HSE06 hybrid DFT run on Li2NpSnCl8 (P-1) finished: computed band gap = 2.23 eV
r2SCAN+rVV10 run on Sr3As2F (No. 15) finished: electron effective mass at 9° from [101] = 0.63 m_e, electron effective mass at 24° from the a axis = 2.6 m_e, effective electron mass in the b direction = 15 m_e
r2SCAN+rVV10 run on CsSbSiS4 (No. 11) finished: average QTAIM charge of Cs = 0.84 e, average QTAIM charge of Sb = 1.33 e, average QTAIM charge of Si = 2.69 e, average QTAIM charge of S = -1.22 e
HSE06 hybrid DFT run on Fe3O16P2 (No. 2) finished: maximum absolute local magnetic moment on Fe (atomic-sphere integration) = 3.82 μ_B, maximum absolute local magnetic moment on O (atomic-sphere integration) = 0.57 μ_B